Simulation summary

ordered Hf0.5Zr0.5Se0.5S2.5 (space group No. 6) was studied in r2SCAN and r2SCAN+rVV10, where its highest LO frequency of the IR-active modes equals 531 cm-1.

Within r²SCAN, GeSe2O6 (space group No. 14) is found to have a highest LO frequency of the IR-active modes of 850 cm-1.